Simulation summary

When MgPtY (Pnma, No. 62) is calculated with r2SCAN meta-GGA (remark: metallic, and in good metals electrons carry most of the heat), the B/G is 2.87, the speed of longitudinal sound waves is 4.06 km s⁻¹, the sound velocity v_T (shear mode) is 1.98 km s⁻¹, the v_m is 2.23 km s⁻¹, the Debye temp. is 239 K and the minimum lattice contribution to the thermal conductivity is 0.58 W/m-K.
We ran r2SCAN+rVV10 on C10H14MnO9 (P-1, No. 2) and found that its T_N is 2.8 K, its T_MF is 19 K, its Weiss temperature θ_W is -11 K, its spin-wave bandwidth is 2.0 meV and its maximum spin wave speed c_max is 1.4 km s⁻¹.
When K3Ni2O6Sb (C2/m, No. 12) is calculated with r2SCAN+U, the m*_DOS (electrons) is 0.42 m0, the conduction band effective density of states N_c at 300 K is 6.9e+18 per cm³, the CB1–CB2 separation within the CBM spin channel is 0.77 eV, the hole effective mass m_p* is 7.8 m0, the valence-band density-of-states effective mass is 9.0 m0 and the effective density of states in the valence band at 300 K is 6.7e+20 per cm³.
We ran PET-OMat-S (machine-learned potential) on TiRh2Ga (I4/mmm) and found that its lowest q = 0 optical phonon frequency ν_opt (minus sign if imaginary) is 137.4 1/cm.
We ran HSE06+BSE on GeNb2O8Sr (C2/m, No. 12) and found that its E_b^exc of the direct-exciton ground state is 1.445 eV, its first bright exciton energy E_X is 4.416 eV and its refractive index at 589 nm including excitonic effects is 1.888.
When Ca3MgPd3 (Cmcm, No. 63) is calculated with r2SCAN meta-GGA, the free-carrier plasma energy without interband screening is 3.73 eV, the lowest of the three principal unscreened plasma energies is 3.56 eV, the energy of the lowest plasmon mode is 9.07 eV, the −ε_1/ε_2 at 633 nm is 0.90, the percentage of solar radiation absorbed by an opaque slab is 36 % and the VLT (10 nm film) is 49 %.
When RuSi64 (P-43m) is calculated with r2SCAN meta-GGA, the V_zz(Ru) is 0.09 ×10²¹ V/m², the asymmetry parameter η of the Ru EFG tensor is 0.00, the Ru quadrupolar coupling magnitude is 0.996 MHz and the highest NQR transition frequency for Ru is 0.299 MHz.
We ran r2SCAN meta-GGA on LaNiSn2 (Cmcm, No. 63) and found that its average on-site harmonic force constant for lanthanum is 80 N/m, its average on-site harmonic force constant for nickel is 111 N/m and its average on-site harmonic force constant for tin is 124 N/m.
When RhW2Zn (P4/nmm, No. 129) (NSP calculation) is calculated with r2SCAN meta-GGA, the formation energy from the elements is -0.18 eV atom⁻¹.
When Rb2NaLiSe2 (P-4m2) (on the lattice of Rb2NaLiS2) is calculated with r2SCAN-L, the calculated smallest direct gap is 3.123 eV.
When AuTi2W (P4/mmm, No. 123) is calculated with r2SCAN meta-GGA, the electron occupation of the 3d subshell per titanium atom is 2.9, the occupied Ti 3d band center relative to the Fermi level is -1.82 eV, the electron occupation of the 5d subshell per tungsten atom is 5.2, the occupied W 5d band center relative to the Fermi level is -1.91 eV, the electron occupation of the 5d subshell per gold atom is 9.5 and the occupied Au 5d band center relative to the Fermi level is -5.46 eV.
We ran r2SCAN meta-GGA on the 119Sn Mössbauer spectrum of CaSnZn (P63/mmc, No. 194) and found that its Sn IS vs. CaSnO3 or SnO2 is 1.71 mm/s, its Sn Mössbauer ΔE_Q is 0.31 mm/s, its V_zz(Sn) is -3.69 ×10²¹ V/m² and its asymmetry parameter η of the Sn EFG tensor is 0.00.
When a (110)-oriented CaNiPt surface (Imma, No. 74) (terminated by half a plane of Ca over NiPt) is calculated with r2SCAN meta-GGA, the direction-averaged surface stress (tensile positive) is 1.5 N/m.
When F incorporated on the Te sublattice (FTe) in Cu2S3SiTeZn (Cm, No. 8) is calculated with r2SCAN with HSE06 band edges (remark: further charges may be stable), the E(+/-) - E_VBM is 1.43 eV and the E_CBM - E(+/-) is 0.41 eV.
We ran r2SCAN+U on As2CsO8U (P-3m1, No. 164) and found that its electron eff. mass (ab plane) is 2.0 m0.
We ran GW (G0W0 from r2SCAN) on ferroelectric LiO3Ta and found that its calculated smallest direct gap is 5.540 eV. Measurements on it find a smallest direct gap of 4.9 eV (298 K).